Computed values

Calculations on trigonal Ta₂C (011̄1)/hexagonal SrAg₅ (101̄0) with r²SCAN+rVV10 yield a work of separation of 2.14 J/m², a shortest distance across of 2.53 Å and a contact potential of 0.40 eV.

Calculations on monoclinic LaTaO₄ (100)/orthorhombic Sb₂Se₃ (100) with r²SCAN+rVV10 yield a work of separation of 0.370 J/m², a shortest distance across of 2.40 Å and an interface dipole of -0.412 eV.

Calculations on tetragonal NbO₂ (100)/orthorhombic BeSiN₂ (100) with r²SCAN+rVV10 yield a work of separation of 1.70 J/m², a shortest distance across of 1.57 Å and an interface dipole of -1.14 eV.

Calculations on the Sb (0001)/TaN-ended Ta₂N (1̄21̄1) interface with r²SCAN+rVV10 yield a work of separation of 1.50 J/m², a contact angle of 0 degrees and a spacing of 2.29 Å.

With r²SCAN+rVV10, we obtain for tetragonal Hf₅Te₄ (100)/cubic LaAlO₃ (110) (remark: this method failed a lab check: work of separation) a work of separation of 0.85 J/m².

Calculations on cubic Ta (110)/rhombohedral IrF₃ (112̄0), fit 3 with r²SCAN+rVV10 (remark: this method failed a lab check: work of separation) yield a work of separation of 5.64 J/m².

With r²SCAN+rVV10, we obtain for tetragonal NbRu (111)/orthorhombic Sr₃As₄ (010) (remark: this method failed a lab check: work of separation) a work of separation of 2.59 J/m².

Calculations on tetragonal TaO₂ (101)/cubic KMnF₃ (111) with r²SCAN+rVV10 (remark: this method failed a lab check: work of separation) yield a work of separation of 1.59 J/m².